Computed values

Task: estimate the HSE06 result for BiIn5Ni2Pd2 [P3m1].
Answer: cell volume V 196.0 Å³ and number of formula units Z 1

Q: What does optB86b-vdW give for AgP3Se6 [R3]?
A: The cell volume V (hexagonal axes) is 705.9 Å³ and the number of atoms in the cell is 30.